Computed values

zircon-type HfSiO₄, O-vacancy-assisted migration of O-site F, q = +1; r2SCAN (remark: this method missed its lab check); migration energy Em for 3D transport: 4.23 eV
TiO2, He migration by the interstitial mechanism, anatase, charge 0; RPA+ on HSE06's orbitals (remark: this method missed its lab check); migration energy Em for 3D transport: 0.21 eV